Calculated properties

## hexagonal lutetium palladium boride (LuPdB) in P63/mmc
DFT-r2SCAN results
maximum local magnetic moment: 0.06 Bohr magnetons
magnetic polarization J: 0.06 T
absolute spin polarisation at the Fermi level: 4 %
lowest energy among non-FM spin configurations, referenced to FM: 1 meV per magnetic atom

## triclinic PdTeBr2 in P-1
DFT-HSE06 results
calculated E_gap: 1.25 eV

## triclinic manganese vanadium oxide (Mn3VO6) in P1
r2SCAN+U results
net magnetization: 0.40 μB per atom

## monoclinic CoPO4·H2O in C2/c
r2SCAN+U results
maximum local magnetic moment: 3.03 Bohr magnetons
magnetic polarization J: 0.00 T
lowest energy among non-FM spin configurations, referenced to FM: -28.4 meV per magnetic atom

## rhombohedral Rb4HCl2 in R-3m
DFT-r2SCAN results
minimum ħω_p over polarizations: 0.01 eV
total solar absorptance of a smooth, flat surface: 75 %
−ε_1/ε_2 at 633 nm: 0.00
power reflection coefficient at 633 nm: 17 %
reflectance difference between polarizations at 633 nm: 49 points

## rhombohedral Tl3AsTe3 in R3m
DFT-HSE06 results
calculated E_gap: 0.73 eV

## Nb3Ir4Sn4 in P-43m
DFT-r2SCAN results
net magnetization: 0.00 μB per atom

## LiBO2 in P21/c, -2.25% uniaxial strain along [001]
DFT-PBEsol results
total (electronic + ionic) dielectric constant: 5.5